DFT results

r²SCAN + SOC run on NaPtIrO₄ [Imma] finished: VB spin splitting = 0.00 meV, α (VB spin splitting) = 0.00 eV Å, spin-splitting energy ΔE (CB) = 0.00 meV, spin-splitting parameter α of the conduction band = 0.00 eV Å